r2SCAN meta-GGA gives the Mössbauer signal from 119Sn nuclei in SrPtSn2 in Immm, no. 71 a site-averaged isomer shift δ_IS (CaSnO3 or SnO2 reference) of 1.99 mm/s.